First-principles data

r2SCAN predicts that Hf$_3$Ti$_3$GaSb$_2$ in P$\bar{6}$2m has a mean imaginary part of the interband dielectric function from 800 to 2500 nm of 39. r2SCAN shifted to the HSE06 gap gives BaSr(CN$_2$)Br$_2$ in Cm a refractive index along the b axis at 589 nm of 1.75, a n (λ = 589 nm, E at 22° to c) of 1.76 and a refractive index at 589 nm in a direction 15° from the a axis of 2.00. r2SCAN+U+rVV10 gives KMn2SnBr8 in P-3 a mean atomic volume of 32 Å3/atom. r2SCAN gives AgBiPdS3 in P212121 a computed spin-orbit-corrected direct band-gap energy of 0.81 eV.